Calculated properties

At the r2SCAN level, tetragonal TiPt2 [I4/mmm] shows a volume of the conventional unit cell (6 atoms) of 93.46 Å³ and a volume per atom of 15.58 Å³.

According to r2SCAN, tetragonal NdNiGe3 [I4mm] has a volume of the conventional unit cell (Z = 2) of 183.7 Å³ and a volume per atom of 18.37 Å³.